DFT results

Within DFT (r2SCAN), MoAlGe in P3<sub>2</sub>12 is found to have a plasma frequency of 2.75 eV, a rms Fermi velocity of 2.53 ×10⁵ m/s, a resistivity times mean free path of 18.2 ×10⁻¹⁶ Ω m², a lowest plasma frequency of 2.32 eV, a highest plasma frequency of 3.45 eV and a resistivity times mean free path along best axis of 12.6 ×10⁻¹⁶ Ω m².
Within r2SCAN+U+rVV10, InVI<sub>2</sub>F in P4/mmm is found to have a nearest neighbours (V–F) of 2.03 Å, a nearest neighbours (V–I) of 2.89 Å and a nearest neighbours (In–I) of 3.54 Å.
Ca<sub>3</sub>CuAu<sub>3</sub> in C2/m was studied in DFT (r2SCAN), where its plasma frequency equals 3.83 eV, its rms Fermi velocity equals 5.26 ×10⁵ m/s, its resistivity times mean free path equals 19.7 ×10⁻¹⁶ Ω m², its lowest plasma frequency equals 3.27 eV, its highest plasma frequency equals 4.45 eV and its resistivity times mean free path along best axis equals 17.0 ×10⁻¹⁶ Ω m².
Y<sub>2</sub>TeSe in R3m (under uniaxial strain of -0.75% in the [11-20] direction) was studied in DFT (LDA) (remark: doubtful), where its mean Fermi velocity equals 2.902 10⁵ m/s.
Within DFT (r2SCAN), YPd<sub>5</sub>Ge in P4/mmm is found to have a volume of 16.8 Å³ per atom.
the interface of Mg0.625Zn0.375Te with MgTe0.4375Se0.5625, strained to MgTe0.4375Se0.5625 (001) was studied in HSE06 with spin–orbit coupling, where its electron barrier from the first layer into the second equals -0.275 eV, its hole barrier from the first layer into the second equals 0.650 eV, its theoretical first layer's gap equals 2.525 eV and its theoretical second layer's gap equals 2.900 eV.
Ag<sub>2</sub>Sc<sub>2</sub>PuS<sub>6</sub> in C2/m was studied in r2SCAN shifted to the HSE06 gap, where its refractive index at 589 nm (nearly perpendicular to the ab plane) equals 2.87, its refractive index at 589 nm (at 44° from a) equals 3.15 and its refractive index at 589 nm (at 44° from b) equals 3.18.
Cm<sub>2</sub>SiAt<sub>2</sub> in P-3m1 was studied in r2SCAN+rVV10, where its nearest neighbours (Cm–Si) equals 2.94 Å and its nearest neighbours (Cm–At) equals 3.29 Å.
Within hybrid DFT (HSE06), Ag<sub>6</sub>GeO<sub>4</sub>(SO<sub>4</sub>) in I4<sub>1</sub>/amd is found to have a theoretical least direct gap of 0.78 eV, a theoretical band gap with spin-orbit coupling of 0.78 eV and a theoretical least direct gap with spin-orbit coupling of 0.78 eV.
Mn<sub>3</sub>PtO<sub>8</sub> in R-3m was studied in r2SCAN+U+rVV10, where its gap slope with pressure equals -18.3 meV/GPa, its theoretical gap slope with log volume equals 0.88 eV, its theoretical least direct gap slope with log volume equals 0.76 eV, its log moment slope with log volume equals 0.12 and its hydrostatic bulk modulus equals 48.4 GPa.
Within DFT (r2SCAN), NiPdAuIn in Pmmm is found to have a permittivity at 633 nm (ε1) of -6.3 and a permittivity at 633 nm (ε2) of 22.
Within r2SCAN+rVV10, CsNpTe2 in R-3m is found to have an energy above hull of 0.0 meV/atom, a cohesive energy of 4.12 eV/atom, a density of 6.32 g/cm³ and a formation energy with spin-orbit coupling of -1.388 eV/atom.
La on Hg's site in Cu2HgSiTeS3 in Cm was studied in DD-RSH-CAM, where its transition level above valence band (+1/0) equals 1.44 eV and its transition level below conduction band (+1/0) equals 0.01 eV.
Within r2SCAN0, Li<sub>2</sub>AlGaSSe<sub>3</sub> in P1 is found to have a theoretical band gap of 4.80 eV.
Within LAK, boron sulfide-I is found to have a formation energy of -0.52 eV per atom. Experimentally, B2S3 (P21/c) has a formation enthalpy of -60.3 kcal/mol (298.15 K, crystalline).
Within hybrid DFT (HSE06), Co<sub>2</sub>O<sub>3</sub>F in Cmcm is found to have a sizes of the largest moments within atomic spheres (Co) of 1.76 μB and a sizes of the largest moments within atomic spheres (O) of 0.17 μB.
Within r2SCAN+rVV10 shifted to the HSE06 gap, NaAg2ScBr6 in R3 is found to have an onset of direct absorption at 1 per μm of 3.61 eV, a theoretical onset above band gap of 0.04 eV, an onset of direct absorption at 10 per μm of 3.73 eV, a direct absorption at 589 nm of 0.00 per μm and an efficiency of an ideal solar cell 0.5 μm thick by direct absorption of 0.8 %.
Nd<sub>3</sub>Si<sub>2</sub>O<sub>8</sub>Cl in Pnma (calculated at 300 K) was studied in DFT (r2SCAN), where its median free path (heat carriers) equals 38 nm, its median speed (heat carriers) equals 2.9 km/s and its median lifetime (heat carriers) equals 11 ps.
Within r2SCAN+U, Ni<sub>2</sub>Fe<sub>3</sub>Nb(PO<sub>4</sub>)<sub>6</sub> in R3 is found to have a volume of 12.1 Å³ per atom.
Within DFT (r2SCAN), orthorhombic GeS in Pnma is found to have a magnetic moment of 0.00 μB per atom.
Within r2SCAN+rVV10, Bi(HSeO<sub>3</sub>)(SeO<sub>3</sub>) in Cc is found to have an exfoliation energy of 32.3 meV/Å², an exfoliation energy of 61 meV/atom, an exfoliation energy without relaxing the layer of 48.6 meV/Å² and a layer step in vacuum level of 0.67 eV.
TlHSeO<sub>4</sub> in P2<sub>1</sub>/m was studied in DFT (r2SCAN), where its field gradient Vzz (Se) equals -7.01 ×10²¹ V/m² and its field gradient's asymmetry (Se) equals 0.90.
The boron self-interstitial (B<sub>i</sub>) in RbNa<sub>2</sub>BO<sub>3</sub> in Pmmn (at the chemical potential limit most favorable to the defect) was studied in r2SCAN with HSE06 band edges (remark: further charges may be stable), where its formation energy with Fermi level at valence band top (charge -1) equals 8.04 eV.
Within DFT (r2SCAN), Pd2AgSn in Fm-3m is found to have a shear modulus of 26.9 GPa, a Young's modulus of 75.9 GPa, a Poisson ratio of 0.41, a density of 10.9 g/cm³, a hydrostatic bulk modulus of 144 GPa and a universal anisotropy index of 11.